First-principles data

formula & space group & method & wire-grid extinction ratio at 365 nm [dB] & wire-grid transmittance at 365 nm [%] \\
\hline
antifluorite Mg$_2$Si & - & Meep, on r²SCAN+rVV10 with the gap of HSE06 & 45.1 & 66 \\
Nb$_2$TiC$_3$ & P$\bar{3}$m1 & Meep, on r²SCAN & 55.0 & 59 \\